Computed values

We ran DFT-r2SCAN on the (110) face of half-Heusler PtSbSc and found that its surface energy per unit area is 1.35 J/m2.
When the (001) face of C9H11Cd2NO13 in P-1, triclinic (outermost layer H, subsurface 2 H (out of H2O), half a layer of H, O (out of H2O), O, HO and Cd) is calculated with r²SCAN+rVV10, the surface energy per unit area is 0.49 J/m2.
We ran DFT-r2SCAN on the (211) face of Ge2HgP4Zn in I-42m, tetragonal and found that its surface energy per unit area is 0.65 J/m2.
When the (101) surface of AgZnInTe3 in C222 is calculated with DFT-r2SCAN, the surface energy per unit area is 0.28 J/m2.
We ran DFT-r2SCAN on the (021) face of Al5Cu5Sr2 in Cmmm, orthorhombic and found that its surface energy per unit area is 1.15 J/m2.
When the (13-1) face of O7Sc2Ti2 in C2/m, monoclinic is calculated with DFT-r2SCAN, the surface energy per unit area is 1.16 J/m2.
We ran r²SCAN+rVV10 on the (111) face of vacancy-ordered double perovskite rubidium hexachlorozirconate in Fm-3m, cubic (slab thickness = 17.5 Å) and found that its surface energy per unit area is 0.15 J/m2.
We ran r²SCAN+U on the (20-1) surface of LiCrP2O7 in C2 and found that its surface energy per unit area is 1.13 J/m2.